First-principles data

DFT-r2SCAN run on tetragonal SrIr2Sn2 [#139] finished: Re ε_r at 633 nm wavelength = 0.23, imaginary permittivity ε″ at 633 nm = 15
DFT-r2SCAN run on hexagonal La2Pd3Al [#194] finished: Re ε_r at 633 nm wavelength = -6.5, imaginary permittivity ε″ at 633 nm = 22
DFT-r2SCAN run on hexagonal LaPtAl [#189] finished: Re ε_r at 633 nm wavelength = 0.63, imaginary permittivity ε″ at 633 nm = 16
r2SCAN+rVV10 run on rhombohedral calcium subnitride [#166] finished: Re ε_r at 633 nm wavelength = 6.1, imaginary permittivity ε″ at 633 nm = 1.4